DFT results

Within PET-OMat-S (machine-learned potential), W2Ta3Ni (P4/mmm) is found to have a conventional cell volume of 97.84 Å³ and a number of formula units Z of 1.

triclinic Cs2H2SSe (No. 2) was studied in PBEsol, where its conventional cell volume equals 368.1 Å³, its number of atoms in the cell equals 12 and its volume per atom equals 30.67 Å³.

monoclinic GaTi4O3 (No. 8) was studied in r2SCAN, where its conventional cell volume (Z = 4) equals 378.9 Å³.

SrCd3O4 (Cmmm) was studied in HSE06, where its conventional cell volume (16 atoms) equals 222.6 Å³.

rhombohedral NaAl(BF4)F3 (No. 146) was studied in r2SCAN, where its conventional cell volume (hexagonal axes) equals 516.6 Å³, its number of atoms in the cell equals 30 and its volume per atom equals 17.22 Å³.

Within r2SCAN, SrCrO4 (I41/a) is found to have a conventional cell volume of 331.9 Å³ and a number of formula units Z of 4.

Within r2SCAN+rVV10, MgBe2Se3 (Cmc21) is found to have a conventional cell volume (Z = 4) of 473.5 Å³.

Within PBEsol, monoclinic Sr4AlIn3 (No. 6) is found to have a conventional cell volume (8 atoms) of 277.1 Å³.

Within r2SCAN+rVV10, VAu7 (Fm-3m) is found to have a conventional cell volume (32 atoms) of 546.2 Å³ and a volume per atom of 17.07 Å³.

tetragonal Re3BeAlSi4 (No. 107) was studied in r2SCAN, where its conventional cell volume equals 228.4 Å³ and its number of formula units Z equals 2.

Within r2SCAN+U+rVV10, trigonal HgTiVI6 (No. 149) is found to have a conventional cell volume of 355.0 Å³ and a number of atoms in the cell of 9.

Within r2SCAN, cubic Sr2HfSnO6 (No. 225) is found to have a conventional cell volume (Z = 4) of 544.7 Å³.

Within PBEsol, tetragonal MgCu2SiS4 (No. 121) is found to have a conventional cell volume (16 atoms) of 292.4 Å³.

rhombohedral Ba3Ru2O9 (No. 167) was studied in r2SCAN, where its conventional cell volume (hexagonal axes, 84 atoms) equals 1206 Å³.

Within SevenNet-0 (machine-learned potential), rhombohedral K2Sn2O3 is found to have a conventional cell volume (hexagonal axes, Z = 3) of 473.6 Å³ and a volume per atom of 22.55 Å³.

NaSbSe2 (C2/m) was studied in r2SCAN, where its conventional cell volume (Z = 2) equals 205.7 Å³ and its volume per atom equals 25.72 Å³.